r2SCAN meta-GGA gives Ti3PtN (Imma, orthorhombic) a real part ε_1 of the complex permittivity for 633 nm light of 4.2 and an imaginary part of the dielectric function at 633 nm of 20.
r2SCAN meta-GGA gives La3NiSn7 (Amm2, orthorhombic) a real part ε_1 of the complex permittivity for 633 nm light of -1.7 and an imaginary part of the dielectric function at 633 nm of 21.